## tetragonal BiCdSiS4 (P4/nnc, No. 126)
r2SCAN, of the electrons alone, at long wavelengths results
birefringence: 0.119
optical refractive index: 2.439